Crystal & Space group & Functional & Result \\
\hline
chalcopyrite silver aluminum disulfide & I$\bar{4}$2d & MS-PBEl & unit cell volume (Z = 4) 345.0 Å³ \\
Ga$_4$AsSb$_3$ & Cm & PBEsol & cell volume V 434.0 Å³; number of formula units Z 2 \\
MgYNi$_2$Ga$_2$ & P$\bar{3}$m1 & r2SCAN & unit-cell volume 99.29 Å³; number of formula units Z 1 \\
CdMgS2 & R3m & PBE & cell volume (hexagonal axes) 293.6 Å³; number of formula units Z 3 \\
Hf$_3$TiO$_8$ & P$\bar{4}$m2 & PET-OMAD-S (machine-learned potential) & unit-cell volume 126.9 Å³; number of atoms in the cell 12 \\
HfSn$_2$SSe$_5$ & Cm & PET-OMat-S+D3(BJ) (machine-learned potential) & conventional cell volume (18 atoms) 449.3 Å³; volume per atom 24.96 Å³ \\
CrSeBr & P42/mmc & r²SCAN+rVV10 & volume of the unit cell 275.2 Å³; number of formula units Z 4 \\
Ag$_2$SnBr$_6$ & Fm$\bar{3}$m & LDA & volume of the conventional unit cell 978.0 Å³; number of atoms in the cell 36 \\
TaCrRh6 & P4/mmm & r2SCAN & cell volume (Z = 1) 112.2 Å³; volume per atom 14.03 Å³ \\
Rb$_2$Na$_4$AsP & Pmm2 & PET-MAD-S 1.6 (machine-learned potential) & unit cell volume 241.6 Å³; number of formula units Z 1; volume per atom 30.20 Å³ \\
Cu$_2$SSe & P3m1 & PBEsol & unit cell volume 211.5 Å³; number of formula units Z 3 \\
ZrRuCoGe & F$\bar{4}$3m & r2SCAN & unit cell volume 235.0 Å³; number of atoms in the cell 16 \\